Simulation summary

compound; space group; method; remark; net magnetic moment [μB per formula unit]
NiVTe₂; #164; r2SCAN; the magnetic order is undecided; 0.00